Simulation summary

[DFT (PBEsol)] Cu2HgSiSe4 [I-4]: unit cell volume = 353.6 Å³, number of atoms in the cell = 16
[SevenNet-0 (machine-learned potential)] tetragonal Sc3Fe2Cu [P4/mmm, No. 123]: volume of the unit cell = 96.17 Å³, number of atoms in the cell = 6, volume per atom = 16.03 Å³
[LAK] trigonal HfVW [P3m1, No. 156]: conventional cell volume (3 atoms) = 52.37 Å³, volume per atom = 17.46 Å³
[r2SCAN+rVV10] orthorhombic RbAu3S2 [Cmcm, No. 63]: cell volume V = 692.6 Å³, number of formula units Z = 4
[rev-vdW-DF2] TaS2 [R3m]: unit cell volume (hexagonal axes, 27 atoms) = 515.7 Å³
[r2SCAN+rVV10] black ZnP2: unit cell volume (24 atoms) = 466.1 Å³
[r2SCAN meta-GGA] monoclinic Ca2Ta2O7 [C2/m, No. 12]: cell volume V = 352.5 Å³, number of atoms in the cell = 22, volume per atom = 16.02 Å³
[PET-OMat-S (machine-learned potential)] rosiaite-type SrSb2O6: volume of the unit cell (Z = 1) = 135.6 Å³
[r2SCAN meta-GGA] hexagonal LaAlO3 [P63/mmc, No. 194]: unit cell volume = 135.6 Å³, number of atoms in the cell = 10, volume per atom = 13.56 Å³
[r2SCAN meta-GGA] monoclinic Cu2CdGeTeSe3 [Cm, No. 8]: volume of the conventional unit cell = 390.6 Å³, number of formula units Z = 2
[r2SCAN meta-GGA] L12 Ni3Cu: cell volume = 42.76 Å³, number of atoms in the cell = 4
[PET-MAD-S 1.6 (machine-learned potential)] orthorhombic In4PAs2Sb [Pmm2, No. 25]: volume of the unit cell = 233.4 Å³, number of formula units Z = 1
[SevenNet-0 (machine-learned potential)] trigonal ordered Sc3Ga0.5Al1.5BN6 [P31m, No. 157]: cell volume V (24 atoms) = 280.8 Å³
[r2SCAN+rVV10] tetragonal InNbO4 [I41/a, No. 88]: unit-cell volume (Z = 4) = 273.0 Å³, volume per atom = 11.37 Å³
[PET-OMat-S (machine-learned potential)] tetragonal Sc5Pt4Si [P4/mmm, No. 123]: unit cell volume = 181.0 Å³, number of atoms in the cell = 10
[r2SCAN meta-GGA] LuAl3 [P63/mmc]: conventional cell volume (8 atoms) = 147.3 Å³